compound & space group & method & result & expt. \\
\hline
CaCu5-type Ni₅Y & - & r2SCAN meta-GGA & ΔE_hull 0.0 meV per atom; E_coh per atom 4.86 eV per atom; D(EF) 0.72 per eV per atom; bare Sommerfeld coefficient 10.14 mJ/(mol K²); density 7.99 g/cc & Sommerfeld coefficient = 36.42 mJ/(mol K²) (Haucke compound, polycrystal, low-temperature calorimetry), density = 7.76 g/cm³ (CaCu5 type, X-ray density from lattice constants) \\
Cs₂MnSe₂ & Ibam & r2SCAN+rVV10 & CV,m at 50 K 71.0 J/(mol K); CV,m at 100 K 102.0 J/(mol K); CV,m at 200 K 117.5 J/(mol K); CV,m at 298 K 121.5 J/(mol K); CV,m at 600 K 124.0 J/(mol K); CV,m at 1000 K 124.5 J/(mol K) & - \\